{"formula": "Pb2ZrHfO6", "sg": "Pmm2", "xc": "SevenNet-0 (machine-learned potential)", "conventional cell volume [Å³]": 149.0, "number of formula units Z": 1}
{"formula": "In3AlSbP3", "sg": "Pmm2", "xc": "r2SCAN0+SOC", "conventional cell volume [Å³]": 208.2, "number of formula units Z": 1, "volume per atom [Å³]": 26.02}
{"formula": "Mg4Sn3S7", "sg": "Imm2", "xc": "PET-OMat-S+D3(BJ) (machine-learned potential)", "conventional cell volume (28 atoms) [Å³]": 568.1}
{"formula": "Pd2Pt2Al", "sg": "C2/m", "xc": "MACE-MPA-0 (machine-learned potential)", "conventional cell volume [Å³]": 151.1, "number of atoms in the cell": 10}
{"formula": "Ga4Al4Sb3As5", "sg": "Pm", "xc": "MACE-MPA-0 (machine-learned potential)", "conventional cell volume [Å³]": 411.9, "number of atoms in the cell": 16}
{"formula": "AuGaO2", "sg": "R-3m", "xc": "hybrid DFT (HSE06)", "conventional cell volume (hexagonal axes) [Å³]": 144.5, "number of formula units Z": 3}
{"formula": "Mg2HfZrN4", "sg": "Imma", "xc": "DFT (r2SCAN)", "conventional cell volume [Å³]": 363.8, "number of formula units Z": 4, "volume per atom [Å³]": 11.37}
{"formula": "AgLaO2", "sg": "R-3m", "xc": "DFT (PBEsol)", "conventional cell volume (hexagonal axes) [Å³]": 227.2, "number of atoms in the cell": 12}
{"formula": "Zn2VSe4", "sg": "I-4", "xc": "optB88-vdW", "conventional cell volume (14 atoms) [Å³]": 332.6}
{"formula": "Ta3TiC2Sn2", "sg": "P3m1", "xc": "DFT (r2SCAN)", "conventional cell volume (8 atoms) [Å³]": 123.9, "volume per atom [Å³]": 15.49}
{"formula": "Nb4WCN4", "sg": "P-6m2", "xc": "DFT (PBEsol)", "conventional cell volume [Å³]": 106.3, "number of atoms in the cell": 10}
{"formula": "RbCaSbBr6", "sg": "P-31m", "xc": "DFT (PBEsol)", "conventional cell volume [Å³]": 668.4, "number of formula units Z": 2}